{"formula": "Mo₃Ni₃Ge₂Si", "sg": "No. 174", "xc": "PET-OMat-S (machine-learned potential)", "conventional cell volume (9 atoms) [Å³]": 120.4, "volume per atom [Å³]": 13.38}
{"formula": "1T-rhodium ditelluride", "xc": "MACE-MPA-0 (machine-learned potential)", "conventional cell volume [Å³]": 75.95, "number of atoms in the cell": 3}
{"formula": "Ti2W3Pt", "sg": "P4/mmm", "xc": "r²SCAN", "conventional cell volume [Å³]": 94.26, "number of formula units Z": 1}
{"formula": "C₈H₈N₂", "sg": "No. 19", "xc": "r2SCAN+rVV10", "conventional cell volume [Å³]": 640.1, "number of atoms in the cell": 72, "volume per atom [Å³]": 8.890}